Simulation summary

PBEsol run on CrVO4-type aluminium phosphate finished: conventional cell volume = 233.0 Å³, number of atoms in the cell = 24